DFT results

formula & space group & method & remark & elastic stiffness constant C11 [GPa] & elastic stiffness constant C12 [GPa] & elastic stiffness constant C13 [GPa] & elastic stiffness constant C33 [GPa] & elastic stiffness constant C44 [GPa] & elastic stiffness constant C66 [GPa] \\
\hline
orthorhombic Re₃B & Cmcm & BEEF-vdW & from a calculation that gave no moduli & 579 & 255 & 252 & 540 & -35.5 & 231 \\